First-principles data

When YNi4Cu (space group P-6m2) is calculated with r²SCAN + SOC, the spin magnetization μ₀M is 0.18 T. When Ga_In-C_O in bixbyite indium sesquioxide (space group Ia-3, No. 206) is calculated with HSE (remark: C_O–Ga_In(+6) may not be converged), the (+6/+4) transition level above the valence band is 1.57 eV and the (+6/+4) transition level below the conduction band is 1.03 eV. We ran BLYP on Hg3Tl2S4 (space group C2/c, No. 15) (remark: it relaxed far from the starting structure) and found that its formation energy per atom is -0.17 eV/atom. We ran optB88-vdW on Pd3Ca2 (space group Immm, No. 71) (remark: doubtful: it includes the strain energy of another functional's geometry) and found that its formation energy per atom is -0.75 eV/atom.